{"formula": "orthorhombic BaPbO3(121)/cubic ZrO2(110) heterointerface", "xc": "r2SCAN+rVV10 with HSE06 band edges", "hole barrier from BaPbO3 into ZrO2 [eV]": 0.325, "electron barrier from ZrO2 into BaPbO3 [eV]": -4.15}
{"formula": "tetragonal TeO2(101)/tetragonal LaOCl(001) heterointerface", "xc": "r2SCAN+rVV10 with HSE06 band edges", "hole barrier from TeO2 into LaOCl [eV]": 0.797, "electron barrier from LaOCl into TeO2 [eV]": -0.680}
{"formula": "tetragonal BaSrTi2O6(110) [perovskite (100)]/rhombohedral BiI3(01-12) heterointerface", "xc": "r2SCAN+rVV10 with HSE06 band edges", "hole barrier from BaSrTi2O6 into BiI3 [eV]": -1.73}
{"formula": "cubic CaO(100)/orthorhombic GeAsSe(001) heterointerface", "xc": "r2SCAN+rVV10 with HSE06 band edges", "hole barrier from CaO into GeAsSe [eV]": 0.35, "electron barrier from GeAsSe into CaO [eV]": 3.39}
{"formula": "F-43m BeTe(100) on P42/nmc ZrO2(001)", "xc": "r2SCAN+rVV10 with HSE06 band edges", "hole barrier from BeTe into ZrO2 [eV]": 4.46, "electron barrier from ZrO2 into BeTe [eV]": 1.15}
{"formula": "orthorhombic LaFeO3(100)/cubic CeO2(110) heterointerface", "xc": "r2SCAN+rVV10 with HSE06 band edges", "hole barrier from LaFeO3 into CeO2 [eV]": 0.411, "electron barrier from CeO2 into LaFeO3 [eV]": 0.592}
{"formula": "monoclinic Cu2SnS3(010)/monoclinic LaTaO4(001) heterointerface", "xc": "r2SCAN+rVV10 with HSE06 band edges", "hole barrier from Cu2SnS3 into LaTaO4 [eV]": 3.22, "electron barrier from LaTaO4 into Cu2SnS3 [eV]": -1.18}
{"formula": "cubic BeS(110)/SiO2(110) [I-42d] heterointerface", "xc": "r2SCAN+rVV10 with HSE06 band edges", "hole barrier from BeS into SiO2 [eV]": 2.46, "electron barrier from SiO2 into BeS [eV]": -1.29}
{"formula": "rhombohedral Al2O3(01-12)/α-Cr2O3(01-12) heterointerface, coincidence cell 2", "xc": "r2SCAN+rVV10 with HSE06 band edges", "hole barrier from Al2O3 into Cr2O3 [eV]": -1.33, "electron barrier from Cr2O3 into Al2O3 [eV]": 2.32}
{"formula": "C2/m MgV2O6(10-1) on P63/mmc WSe2(0001), fit 2", "xc": "r2SCAN+rVV10 with HSE06 band edges", "hole barrier from MgV2O6 into WSe2 [eV]": -3.35, "electron barrier from WSe2 into MgV2O6 [eV]": -0.780}
{"formula": "orthorhombic PdSe2(001)/tetragonal PrSF(001) heterointerface", "xc": "r2SCAN+rVV10 with HSE06 band edges", "remark": "4f levels left out", "hole barrier from PdSe2 into PrSF [eV]": 1.49}
{"formula": "tetragonal InGaSb2(001) [zincblende (100)]/tetragonal PtS(110) heterointerface", "xc": "r2SCAN+rVV10 with HSE06 band edges", "hole barrier from InGaSb2 into PtS [eV]": 0.76, "electron barrier from PtS into InGaSb2 [eV]": -0.69}
{"formula": "orthorhombic TlI(111)/rock-salt CdO(100) heterointerface", "xc": "r2SCAN+rVV10 with HSE06 band edges", "hole barrier from TlI into CdO [eV]": 0.630, "electron barrier from CdO into TlI [eV]": 2.00}
{"formula": "C2/c BiVO4(010) on Pnma GeSe(001)", "xc": "r2SCAN+rVV10 with HSE06 band edges", "hole barrier from BiVO4 into GeSe [eV]": -2.50}
{"formula": "hexagonal InN(10-10)/hexagonal GaN(11-20) heterointerface", "xc": "r2SCAN+rVV10 with HSE06 band edges", "remark": "this method missed its lab check", "hole barrier from InN into GaN [eV]": 0.65, "electron barrier from GaN into InN [eV]": -1.86, "experimental value": "the interface of GaN with InN: valence band offset = 0.93 eV (InN's edge is the higher, film, InN grown on GaN, c-plane sapphire, X-ray photoelectron spectroscopy), conduction band offset = 1.68 eV (in size, on n-type GaN)"}
{"formula": "orthorhombic MoO3(100)/rhombohedral Al2O3(11-23) heterointerface", "xc": "r2SCAN+rVV10 with HSE06 band edges", "hole barrier from MoO3 into Al2O3 [eV]": -1.34, "electron barrier from Al2O3 into MoO3 [eV]": -6.33}
{"formula": "I-42d CaGeN2(001) on Cm InGa3N4(010) [wurtzite (11-20)]", "xc": "r2SCAN+rVV10 with HSE06 band edges", "hole barrier from CaGeN2 into InGa3N4 [eV]": -1.06, "electron barrier from InGa3N4 into CaGeN2 [eV]": 0.764}
{"formula": "cubic GaN(110)/perovskite YScO3(100) heterointerface", "xc": "r2SCAN+rVV10 with HSE06 band edges", "hole barrier from GaN into YScO3 [eV]": 1.52, "electron barrier from YScO3 into GaN [eV]": -1.78}
{"formula": "tetragonal CuAlS2(101)/tetragonal ZnGeP2(101) heterointerface, coincidence cell 2", "xc": "r2SCAN+rVV10 with HSE06 band edges", "remark": "this method missed its lab check", "hole barrier from CuAlS2 into ZnGeP2 [eV]": -0.77}
{"formula": "tetragonal Ag2BaGeS4(001)/cubic Xe(100) heterointerface", "xc": "r2SCAN+rVV10 with HSE06 band edges", "hole barrier from Ag2BaGeS4 into Xe [eV]": 2.76, "electron barrier from Xe into Ag2BaGeS4 [eV]": -2.58}
{"formula": "post-perovskite CaPtO3(110)/pyrochlore La2Zr2O7(110) heterointerface", "xc": "r2SCAN+rVV10 with HSE06 band edges", "hole barrier from CaPtO3 into La2Zr2O7 [eV]": 1.22, "electron barrier from La2Zr2O7 into CaPtO3 [eV]": -1.22}
{"formula": "cubic NaBr(100)/rock-salt KI(110) heterointerface", "xc": "r2SCAN+rVV10 with HSE06 band edges", "hole barrier from NaBr into KI [eV]": -0.694, "electron barrier from KI into NaBr [eV]": -0.0679}
{"formula": "R-3c Fe2O3(01-12) on Pnma LaFeO3(110)", "xc": "r2SCAN+rVV10 with HSE06 band edges", "hole barrier from Fe2O3 into LaFeO3 [eV]": 0.22, "electron barrier from LaFeO3 into Fe2O3 [eV]": 0.01}
{"formula": "P63mc AlN(10-10) on Fm-3m MgO(100), fit 2", "xc": "r2SCAN+rVV10 with HSE06 band edges", "hole barrier from AlN into MgO [eV]": 1.26, "electron barrier from MgO into AlN [eV]": 0.211, "experimental value": "the interface of AlN with MgO: valence band offset = 0.2 eV (AlN's edge is the higher, film, XPS), conduction band offset = 1.5 eV (MgO's edge is the higher, film, XPS)"}
{"formula": "chalcopyrite ZnSnSb2(100)/chalcopyrite AgInTe2(001) heterointerface, coincidence cell 2", "xc": "r2SCAN+rVV10", "remark": "not checked against measurements", "hole barrier from ZnSnSb2 into AgInTe2 [eV]": 0.16, "electron barrier from AgInTe2 into ZnSnSb2 [eV]": -0.17}
{"formula": "orthorhombic Ca2Si(011)/cubic Xe(110) heterointerface", "xc": "r2SCAN+rVV10 with HSE06 band edges", "hole barrier from Ca2Si into Xe [eV]": 5.88, "electron barrier from Xe into Ca2Si [eV]": -0.418}
{"formula": "trigonal SnSe2(0001)/cubic OsSi(100) heterointerface", "xc": "r2SCAN+rVV10 with HSE06 band edges", "hole barrier from SnSe2 into OsSi [eV]": -1.04, "electron barrier from OsSi into SnSe2 [eV]": -0.57}
{"formula": "SiC(110) [F-43m]/rhombohedral MnTiO3(10-14) heterointerface", "xc": "r2SCAN+rVV10 with HSE06 band edges", "hole barrier from SiC into MnTiO3 [eV]": 0.98, "electron barrier from MnTiO3 into SiC [eV]": -0.16}
{"formula": "monoclinic ScAl3N4(010) [wurtzite (11-20)]/tetragonal CuGaSe2(103) heterointerface", "xc": "r2SCAN+rVV10 with HSE06 band edges", "hole barrier from ScAl3N4 into CuGaSe2 [eV]": -1.17, "electron barrier from CuGaSe2 into ScAl3N4 [eV]": 2.51}
{"formula": "Cmc21 Bi2SiO5(110) on R-3m RbTmO2(10-11)", "xc": "r2SCAN+rVV10 with HSE06 band edges", "remark": "4f levels left out", "hole barrier from Bi2SiO5 into RbTmO2 [eV]": -0.343, "electron barrier from RbTmO2 into Bi2SiO5 [eV]": -1.72}
{"formula": "rhombohedral KPrO2(0001)/cubic Rb2SnCl6(111) heterointerface", "xc": "r2SCAN+rVV10 with HSE06 band edges", "remark": "4f levels left out", "hole barrier from KPrO2 into Rb2SnCl6 [eV]": 2.83, "electron barrier from Rb2SnCl6 into KPrO2 [eV]": 4.08}
{"formula": "P-3m1 Pr2O3(0001) on C2/m Sc2Si2O7(010)", "xc": "r2SCAN+rVV10 with HSE06 band edges", "remark": "4f levels left out", "hole barrier from Pr2O3 into Sc2Si2O7 [eV]": 0.76, "electron barrier from Sc2Si2O7 into Pr2O3 [eV]": -0.43}